{"compound": "RbAgF6", "space_group": "#148", "method": "PET-MAD-S 1.6+D3(BJ) (machine-learned potential)", "unit-cell volume (hexagonal axes) [Å³]": 362.8, "number of formula units Z": 3}
{"compound": "Sr2CuTeO6", "space_group": "I4/m", "method": "r2SCAN+U+rVV10", "unit-cell volume (Z = 2) [Å³]": 248.4, "volume per atom [Å³]": 12.42}